{"compound": "La2InCuSi2", "space_group": "P-6m2, no. 187", "method": "HSE06", "volume of the conventional unit cell [Å³]": 141.5, "number of atoms in the cell": 6}
{"compound": "LiGaSe2", "space_group": "Ima2, no. 46", "method": "PBEsol", "volume of the conventional unit cell (32 atoms) [Å³]": 735.0}
{"compound": "RbSrH2F", "space_group": "P4/mmm", "method": "r2SCAN", "volume of the conventional unit cell [Å³]": 108.5, "number of atoms in the cell": 5}
{"compound": "AlGaSb2", "space_group": "P-4m2, no. 115", "method": "LDA", "volume of the conventional unit cell [Å³]": 112.4, "number of formula units Z": 1}
{"compound": "PbZn3Hg2S5Se", "space_group": "Cm, no. 8", "method": "PBEsol", "volume of the conventional unit cell [Å³]": 555.8, "number of atoms in the cell": 24}
{"compound": "SrAgAs", "space_group": "P-6m2, no. 187", "method": "r2SCAN", "volume of the conventional unit cell (3 atoms) [Å³]": 76.00}
{"compound": "NiPdAuZn3", "space_group": "I4/mmm, no. 139", "method": "PBEsol", "volume of the conventional unit cell (24 atoms) [Å³]": 323.6}
{"compound": "ZrMo2N", "space_group": "P4/nmm, no. 129", "method": "PBEsol", "volume of the conventional unit cell (8 atoms) [Å³]": 109.6}
{"compound": "VMnF6", "space_group": "R-3, no. 148", "method": "r2SCAN+rVV10", "remark": "not the ground state", "volume of the conventional unit cell (hexagonal axes) [Å³]": 295.9, "number of atoms in the cell": 24}
{"compound": "Ca2Zn2Ge3", "space_group": "Cmcm, no. 63", "method": "r2SCAN", "volume of the conventional unit cell (28 atoms) [Å³]": 566.7}
{"compound": "Mn4Fe3Ni", "space_group": "I4/mmm, no. 139", "method": "MEAM (force field)", "volume of the conventional unit cell (16 atoms) [Å³]": 190.9, "volume per atom [Å³]": 11.93}
{"compound": "LiPt7", "space_group": "Fm-3m, no. 225", "method": "r2SCAN", "volume of the conventional unit cell (32 atoms) [Å³]": 473.9}